- ordered Mg0.5Hg0.5S (Pmc2_1): r2SCAN meta-GGA (remark: signs depend on the cell's orientation) ions' part of the Pockels coefficient (r33) 4.03 pm/V, ions' part of the Pockels coefficient (r23) -2.74 pm/V, ions' part of the Pockels coefficient (r51) -2.76 pm/V, ions' part of the Pockels coefficient (r42) -0.74 pm/V, ions' part of the Pockels coefficient (r13) -0.74 pm/V
- TaPd2Ni (I4/mmm): r2SCAN meta-GGA elastic constant C13 176.5 GPa, elastic constant C33 352.4 GPa, elastic constant C44 116.9 GPa, Poisson's ratio (Hill average) 0.317, longitudinal speed of sound in a polycrystal 5.254 km/s, transverse speed of sound in a polycrystal 2.721 km/s